Computed values

Nb3Ru, (010) film, about 9 Å thick ({110} on the underlying cubic axes), with Ta for the outermost Nb | HSE | calculated band gap 0.00 eV
KAg2AuS2 (C2/c) | DFT-LDA | calculated band gap 1.48 eV
monoclinic lithium copper iron oxide (Li3Cu2FeO6) (C2/m) | HSE | calculated band gap 2.08 eV
rhombohedral AuCuSO (R3m) | HSE | calculated band gap 0.00 eV